Calculated properties

1. BaRhP (space group P213): DFT-r2SCAN DOS(EF) 0.27 per eV per atom
2. Zr4Ag3Au (space group P4mm): DFT-r2SCAN DOS(EF) 0.55 per eV per atom
3. Ba2Rh3AuSn4 (space group P-4m2): DFT-r2SCAN DOS(EF) 0.62 per eV per atom
4. MnFe2PtN (space group P4/mmm): DFT-r2SCAN DOS(EF) 0.53 per eV per atom
5. Sc2Mn2Fe15 (space group R-3m): DFT-r2SCAN DOS(EF) 0.69 per eV per atom
6. Sr2Au3Zn4Bi (space group P-4m2): DFT-r2SCAN DOS(EF) 0.39 per eV per atom
7. CaIr2 (space group P63/mmc): DFT-r2SCAN DOS(EF) 0.70 per eV per atom
8. NbNiAuZn (space group P4mm): DFT-r2SCAN DOS(EF) 0.68 per eV per atom
9. ScAg6Zn8 (space group R-3): DFT-r2SCAN DOS(EF) 0.29 per eV per atom
10. Ag2Au8Si (space group Imm2): DFT-r2SCAN DOS(EF) 0.20 per eV per atom
11. Ba2Pt6BSb (space group R-3m): DFT-r2SCAN DOS(EF) 0.43 per eV per atom
12. Cd2OS (space group P3m1): DFT-r2SCAN DOS(EF) 0.010 per eV per atom
13. EuPt4Ge12 (space group Im-3): DFT-r2SCAN DOS(EF) 0.53 per eV per atom
14. La2AgAu4Al3 (space group P-4m2): DFT-r2SCAN DOS(EF) 0.53 per eV per atom
15. PtZn6Ga12 (space group R-3): DFT-r2SCAN DOS(EF) 0.33 per eV per atom
16. La4AuTeSe2 (space group P2/m): r²SCAN+rVV10 DOS(EF) 0.76 per eV per atom